## Ta2Nb5Ir (I4/mmm), 193Ir Mössbauer spectrum
r²SCAN results
isomer shift against Ir metal (Ir): 1.44 mm/s

## Zn5PdIr2Mg2 (P4/mbm, tetragonal), Mössbauer hyperfine parameters of 193Ir
r²SCAN results
isomer shift against Ir metal (Ir): 0.01 mm/s

## SnIrNiMg (F-43m, cubic), Mössbauer hyperfine parameters of 193Ir
r²SCAN results
isomer shift against Ir metal (Ir): -0.16 mm/s
quadrupole splitting (Ir): 0.00 mm/s

## Sn4IrRh3La2 (P-4m2, tetragonal), Mössbauer hyperfine parameters of 193Ir
r²SCAN results
isomer shift against Ir metal (Ir): -0.54 mm/s

## Ir2NiMgB (P4/mmm, tetragonal), Mössbauer hyperfine parameters of 193Ir
r²SCAN results
isomer shift against Ir metal (Ir): -0.35 mm/s

## IrLa5Ge2N (Cmc21, orthorhombic), Mössbauer hyperfine parameters of 193Ir
r²SCAN results
isomer shift against Ir metal (Ir): 2.35 mm/s

## IrRh2Mg (Imm2, orthorhombic), Mössbauer hyperfine parameters of 193Ir
r²SCAN results
isomer shift against Ir metal (Ir): 0.70 mm/s

## Ga3Ir2Ba3 (Cmcm, orthorhombic), Mössbauer hyperfine parameters of 193Ir
r²SCAN results
isomer shift against Ir metal (Ir): 1.08 mm/s

## In3Pd2IrY3 (P-62m, hexagonal), Mössbauer hyperfine parameters of 193Ir
r²SCAN results
isomer shift against Ir metal (Ir): 0.47 mm/s

## PtIrFeV (Pmmm, orthorhombic), Mössbauer hyperfine parameters of 193Ir
r²SCAN results
isomer shift against Ir metal (Ir): 0.62 mm/s

## Pt9IrMn2 (P4/mmm, tetragonal), Mössbauer hyperfine parameters of 193Ir
r²SCAN results
isomer shift against Ir metal (Ir): -0.75 mm/s

## Y2IrAuAl4 (Amm2), 193Ir Mössbauer spectrum
r²SCAN results
isomer shift against Ir metal (Ir): 0.78 mm/s

## IrSrO4 (Pbcm, orthorhombic), Mössbauer hyperfine parameters of 193Ir
r²SCAN results
isomer shift against Ir metal (Ir): 0.45 mm/s

## Ir2Ca2B (Immm, orthorhombic), Mössbauer hyperfine parameters of 193Ir
r²SCAN results
isomer shift against Ir metal (Ir): 0.64 mm/s

## IrRu2Cr (P4/mmm, tetragonal), Mössbauer hyperfine parameters of 193Ir
r²SCAN results
isomer shift against Ir metal (Ir): 1.30 mm/s

## IrAuS2 (C2/c, monoclinic), Mössbauer hyperfine parameters of 193Ir
r²SCAN results
isomer shift against Ir metal (Ir): -0.48 mm/s

## Mg8Ir2Au (C2/m), 193Ir Mössbauer spectrum
r²SCAN results
isomer shift against Ir metal (Ir): 0.73 mm/s

## Pd2IrLa8 (C2/m, monoclinic), Mössbauer hyperfine parameters of 193Ir
r²SCAN results
isomer shift against Ir metal (Ir): 3.79 mm/s

## IrMoNb2 (P4/mmm, tetragonal), Mössbauer hyperfine parameters of 193Ir
r²SCAN results
isomer shift against Ir metal (Ir): 1.56 mm/s